crystal, symmetry, theory, hole-band spin splitting [meV], α (VB spin splitting) [eV Å], conduction-band spin splitting [meV], spin-splitting parameter α of the conduction band [eV Å]
C10H10N4, P-1, r2SCAN+SOC, 0.00, 0.00, 0.00, 0.00